First-principles data

r2SCAN+rVV10 gives EuCsAsS3 (space group #14) an RMS atomic displacement (As, a axis, 298 K) of 0.143 Å, an rms displacement u_rms of As along [010] at T = 298 K of 0.113 Å, a root-mean-square displacement of arsenic along the c axis at 298 K of 0.118 Å, an RMS atomic displacement (S, a axis, 298 K) of 0.133 Å, an rms displacement u_rms of S along [010] at T = 298 K of 0.147 Å and a root-mean-square displacement of sulfur along the c axis at 298 K of 0.148 Å.
r2SCAN+rVV10 gives Cr2Te2BrCl (space group Pmm2) an RMS atomic displacement (Br, a axis, 298 K) of 0.101 Å, an rms displacement u_rms of Br along [010] at T = 298 K of 0.157 Å, a root-mean-square displacement of bromine along the c axis at 298 K of 0.102 Å, an RMS atomic displacement (Cl, a axis, 298 K) of 0.104 Å, an rms displacement u_rms of Cl along [010] at T = 298 K of 0.147 Å and a root-mean-square displacement of chlorine along the c axis at 298 K of 0.107 Å.
r2SCAN meta-GGA predicts that BiGa2Al(BO3)4 (space group C2) has an RMS atomic displacement (Al, a axis, 298 K) of 0.062 Å, an rms displacement u_rms of Al along [010] at T = 298 K of 0.060 Å, a root-mean-square displacement of aluminum along the c axis at 298 K of 0.064 Å, an RMS atomic displacement (B, a axis, 298 K) of 0.068 Å, an rms displacement u_rms of B along [010] at T = 298 K of 0.062 Å and a root-mean-square displacement of boron along the c axis at 298 K of 0.064 Å.
r2SCAN+U predicts that K2Mn3H4P4O12 (space group #166) has a root-mean-square displacement of phosphorus along the c axis at 298 K of 0.098 Å, a √⟨u_⊥c²⟩ of P at 298 K of 0.082 Å, a root-mean-square displacement of oxygen along the c axis at 298 K of 0.126 Å and a √⟨u_⊥c²⟩ of O at 298 K of 0.105 Å.
r2SCAN meta-GGA predicts that In3SnO6 (space group R-3) has a root-mean-square displacement of indium along the c axis at 298 K of 0.073 Å, a √⟨u_⊥c²⟩ of In at 298 K of 0.070 Å, a root-mean-square displacement of tin along the c axis at 298 K of 0.068 Å, a √⟨u_⊥c²⟩ of Sn at 298 K of 0.065 Å, a root-mean-square displacement of oxygen along the c axis at 298 K of 0.087 Å and a √⟨u_⊥c²⟩ of O at 298 K of 0.085 Å.
r2SCAN+U gives Sr2CoRuO6 (space group C2/m) an RMS atomic displacement (Ru, a axis, 298 K) of 0.052 Å, an rms displacement u_rms of Ru along [010] at T = 298 K of 0.056 Å, a root-mean-square displacement of ruthenium along the c axis at 298 K of 0.052 Å, an RMS atomic displacement (O, a axis, 298 K) of 0.090 Å, an rms displacement u_rms of O along [010] at T = 298 K of 0.096 Å and a root-mean-square displacement of oxygen along the c axis at 298 K of 0.088 Å.
r2SCAN meta-GGA predicts that Al3CuP2Se2 (space group #115) has a root-mean-square displacement of copper along the c axis at 298 K of 0.128 Å, a √⟨u_⊥c²⟩ of Cu at 298 K of 0.127 Å, a root-mean-square displacement of aluminum along the c axis at 298 K of 0.090 Å, a √⟨u_⊥c²⟩ of Al at 298 K of 0.087 Å, a root-mean-square displacement of phosphorus along the c axis at 298 K of 0.084 Å and a √⟨u_⊥c²⟩ of P at 298 K of 0.081 Å.
r2SCAN+rVV10 gives YBaTe2F (space group #123) a root-mean-square displacement of fluorine along the c axis at 298 K of 0.082 Å and a √⟨u_⊥c²⟩ of F at 298 K of 0.165 Å.
r2SCAN+rVV10 predicts that Ba2Zr3S8 (space group C2/m) has an RMS atomic displacement (S, a axis, 298 K) of 0.114 Å, an rms displacement u_rms of S along [010] at T = 298 K of 0.115 Å and a root-mean-square displacement of sulfur along the c axis at 298 K of 0.120 Å.
r2SCAN meta-GGA predicts that silinaite (NaLiSi2O5·2H2O) has an RMS atomic displacement (O, a axis, 298 K) of 0.105 Å, an rms displacement u_rms of O along [010] at T = 298 K of 0.117 Å and a root-mean-square displacement of oxygen along the c axis at 298 K of 0.109 Å.
r2SCAN meta-GGA gives Cu2BaGeS4 (space group #152) a root-mean-square displacement of sulfur along the c axis at 298 K of 0.092 Å and a √⟨u_⊥c²⟩ of S at 298 K of 0.093 Å.
r2SCAN meta-GGA gives Al2YGe2 (space group #164) a root-mean-square displacement of yttrium along the c axis at 298 K of 0.079 Å, a √⟨u_⊥c²⟩ of Y at 298 K of 0.089 Å, a root-mean-square displacement of aluminum along the c axis at 298 K of 0.091 Å, a √⟨u_⊥c²⟩ of Al at 298 K of 0.095 Å, a root-mean-square displacement of germanium along the c axis at 298 K of 0.084 Å and a √⟨u_⊥c²⟩ of Ge at 298 K of 0.084 Å.
r2SCAN meta-GGA gives PbBa2B6O12 (space group #167) a root-mean-square displacement of barium along the c axis at 298 K of 0.139 Å, a √⟨u_⊥c²⟩ of Ba at 298 K of 0.098 Å, a root-mean-square displacement of lead along the c axis at 298 K of 0.132 Å, a √⟨u_⊥c²⟩ of Pb at 298 K of 0.100 Å, a root-mean-square displacement of boron along the c axis at 298 K of 0.146 Å and a √⟨u_⊥c²⟩ of B at 298 K of 0.095 Å.
r2SCAN+U predicts that CeH2CP2O6 (space group #12) has an RMS atomic displacement (Ce, a axis, 298 K) of 0.082 Å, an rms displacement u_rms of Ce along [010] at T = 298 K of 0.075 Å, a root-mean-square displacement of cerium along the c axis at 298 K of 0.077 Å, an RMS atomic displacement (H, a axis, 298 K) of 0.184 Å, an rms displacement u_rms of H along [010] at T = 298 K of 0.152 Å and a root-mean-square displacement of hydrogen along the c axis at 298 K of 0.166 Å.
r2SCAN meta-GGA predicts that monoclinic ScBiO3 has an RMS atomic displacement (Bi, a axis, 298 K) of 0.086 Å, an rms displacement u_rms of Bi along [010] at T = 298 K of 0.078 Å, a root-mean-square displacement of bismuth along the c axis at 298 K of 0.083 Å, an RMS atomic displacement (Sc, a axis, 298 K) of 0.071 Å, an rms displacement u_rms of Sc along [010] at T = 298 K of 0.072 Å and a root-mean-square displacement of scandium along the c axis at 298 K of 0.068 Å.
r2SCAN+rVV10 gives V2P4S13 (space group P-1) an RMS atomic displacement (S, a axis, 298 K) of 0.141 Å, an rms displacement u_rms of S along [010] at T = 298 K of 0.128 Å and a root-mean-square displacement of sulfur along the c axis at 298 K of 0.134 Å.